We ran isotropic Eliashberg theory in PBEsol on Hf4GaSi (space group P4/mcc) and found that its superconducting critical temperature T_c from the isotropic Eliashberg equations is 0.1 K.
We ran isotropic Eliashberg theory in PBEsol on C₂TiW (space group #166) and found that its superconducting critical temperature T_c from the isotropic Eliashberg equations is 8.2 K.
When B₈Ta₃ (space group #69) is calculated with isotropic Eliashberg theory in r2SCAN, the superconducting critical temperature T_c from the isotropic Eliashberg equations is 0.0 K.
When C₄Ta₅ (space group #87) (spin-orbit: if heavy) is calculated with Eliashberg theory (on r2SCAN's linear response, with PBEsol's spin-orbit correction), the superconducting critical temperature T_c from the isotropic Eliashberg equations is 2.5 K, the anisotropic Eliashberg T_c (r2SCAN, with any spin-orbit correction) is 3.0 K, the electron-phonon coupling strength is 0.54, the logarithmic average phonon frequency ω_log in r2SCAN, including any spin-orbit correction is 25.3 meV, the Sommerfeld constant from r2SCAN with any spin-orbit coupling correction included is 9.83 mJ/(mol K²) and the clean-limit λ_L (r2SCAN, SOC-corrected where applicable) is 65 nm.
When Zr2TaNb6Pb (space group P4/mmm) is calculated with isotropic Eliashberg theory in r2SCAN, the superconducting critical temperature T_c from the isotropic Eliashberg equations is 10.5 K.
We ran isotropic Eliashberg theory in r2SCAN on AlOSc₃ (space group #221) (spin-orbit: if heavy) and found that its superconducting critical temperature T_c from the isotropic Eliashberg equations is 0.5 K.